PET-OMAD-S (machine-learned potential) run on Ag6BiPS6 (R3) finished: unit cell volume (hexagonal axes) = 882.5 Å³, number of atoms in the cell = 42, volume per atom = 21.01 Å³
PBEsol run on Al (I4/mmm, #139) finished: volume of the unit cell (2 atoms) = 32.43 Å³
optB86b-vdW run on OPb (Aem2, #39) finished: volume of the unit cell = 151.8 Å³, number of formula units Z = 4
PET-MAD-S 1.6+D3(BJ) (machine-learned potential) run on zinc-blende GeC (F-43m) finished: conventional cell volume (8 atoms) = 94.44 Å³
RPBE run on B12Zr (Fm-3m, #225) finished: volume of the conventional unit cell (Z = 4) = 412.4 Å³
PBEsol run on AlCaSi (C2/m, #12) finished: unit cell volume = 276.2 Å³, number of formula units Z = 4, volume per atom = 23.02 Å³
r2SCAN+rVV10 run on BaMgTe2 (Pnma, #62) finished: cell volume V (Z = 4) = 580.2 Å³
PBEsol run on Ba4SrNiBi2 (Pbam) finished: volume of the unit cell (Z = 2) = 607.5 Å³
AM05 run on Al3N2As (P3m1) finished: unit cell volume = 82.08 Å³, number of formula units Z = 1, volume per atom = 13.68 Å³
r2SCAN-L run on CNb2V (P63/mmc, #194) finished: volume of the conventional unit cell (Z = 2) = 115.7 Å³, volume per atom = 14.47 Å³
r2SCAN run on Au2ClRb3 (P-3m1, #164) finished: unit cell volume = 199.6 Å³, number of atoms in the cell = 6
r2SCAN+rVV10 run on Cd5Mg3Se16 (P1, #1) finished: unit cell volume (24 atoms) = 565.9 Å³, volume per atom = 23.58 Å³
MACE-MPA-0 (machine-learned potential) run on AgCuO4Sb2 (P1, #1) finished: unit cell volume = 139.4 Å³, number of atoms in the cell = 8
r2SCAN+U run on MnTi2O5 (P-1) finished: unit cell volume = 174.9 Å³, number of atoms in the cell = 16
r2SCAN+rVV10 run on AsGa3S3 (Cm, #8) finished: cell volume V = 309.8 Å³, number of formula units Z = 2
HSE06+D3 run on F6NO2P (Cmmm, #65) (remark: doubtful: two programs disagree under rVV10) finished: volume of the unit cell = 243.2 Å³, number of atoms in the cell = 20